DFT results

* MgAlB4 in P6/mmm, no. 191, 2/2 SL: r²SCAN D(E) averaged from about 0.4 eV below to about 0.4 eV above EF 0.098 states/eV per atom
* Ti4Co7Ge6 in Im-3m, no. 229: r²SCAN-L D(E) averaged from about 0.4 eV below to about 0.4 eV above EF 0.785 states/eV per atom
* TiV3 in P4/nmm, no. 129: r²SCAN D(E) averaged from about 0.4 eV below to about 0.4 eV above EF 1.598 states/eV per atom
* L12 Fe3Pt in Pm-3m, Si substituting for Pt, 1 in 8: rMS-RPBEl D(E) averaged from about 0.4 eV below to about 0.4 eV above EF 0.914 states/eV per atom, spin polarization ratio near the Fermi energy -53.10 %, largest local magnetic moment (spin contribution) 2.807 μ_B
* Ru4Zn2GaGe in P4/mmm, no. 123, V_Ga^0 defect, calculated in a cell of 32 atoms: MS1 D(E) averaged from about 0.4 eV below to about 0.4 eV above EF 1.082 states/eV per atom
* Zr4V3CrGe4 in C2/m, no. 12, under 15 GPa: HISS D(E) averaged from about 0.4 eV below to about 0.4 eV above EF 0.274 states/eV per atom
* Zr2IrCo in R-3m, no. 166, under +0.75% shear between [110] and [001]: BEEF-vdW D(E) averaged from about 0.4 eV below to about 0.4 eV above EF 0.717 states/eV per atom, largest local magnetic moment (spin contribution) 1.210 μ_B
* Ti3Se5 in C2/c, no. 15, uniaxially strained by +2.4% along [010]: r²SCAN D(E) averaged from about 0.4 eV below to about 0.4 eV above EF 0.690 states/eV per atom, strain energy 3.530 meV per atom, uniaxial normal stress (compression negative) 2.437 GPa